Simulation summary

With PBEsol+DMFT, we obtain for CrIr4Rh2Pd (P-4m2) a γ of 24.304 mJ/(mol K²).